| formula | symmetry | method | remark | result |
|---|---|---|---|---|
| zinc-blende InP | F-43m | PET-OMat-S (machine-learned potential) | - | unit cell volume (8 atoms) 211.6 Å³ |
| Mo4Cr | I4/m | r2SCAN | - | unit cell volume 150.1 Å³; number of atoms in the cell 10 |
| Ba3Bi2S8 | P-3m1 | PBEsol | - | unit cell volume 368.3 Å³; number of atoms in the cell 13 |
| ZnPdCuSn | I-4m2 | PBEsol | - | unit cell volume 121.2 Å³; number of formula units Z 2 |
| C54-titanium disilicide | - | r2SCAN | - | unit cell volume 335.2 Å³; number of atoms in the cell 24 |
| LuIrGa2 | Cmcm | r2SCAN | - | unit cell volume (16 atoms) 280.6 Å³; volume per atom 17.54 Å³ |
| γ-TiCu | - | EAM (force field) | - | unit cell volume (4 atoms) 59.39 Å³; volume per atom 14.85 Å³ |
| La2PdGa | P4/mmm | r2SCAN+SOC | - | unit cell volume (4 atoms) 103.2 Å³ |
| KCrSnO4 | Pm | r2SCAN | - | unit cell volume (7 atoms) 103.2 Å³ |
| SrBi2ZrO6 | R-3 | SCAN+rVV10 | - | unit cell volume (hexagonal axes, Z = 3) 483.1 Å³ |
| InTi4N3 | P-6m2 | r2SCAN | - | unit cell volume (Z = 2) 189.0 Å³ |
| FePt3 | I4/mmm | PBEsol | not the ground state | unit cell volume (8 atoms) 114.7 Å³ |
| Au7InGe2 | I4/mmm | r2SCAN | - | unit cell volume 380.0 Å³; number of formula units Z 2; volume per atom 19.00 Å³ |
| Ca3CCl2 | Immm | r2SCAN+rVV10 | - | unit cell volume (12 atoms) 257.0 Å³; volume per atom 21.42 Å³ |
| Sc2FeRh4AlB2 | Pmc2_1 | r2SCAN | - | unit cell volume 257.4 Å³; number of formula units Z 2; volume per atom 12.87 Å³ |
| MnSc2Se4 | Fd-3m | r2SCAN | - | unit cell volume 1375 Å³; number of atoms in the cell 56 |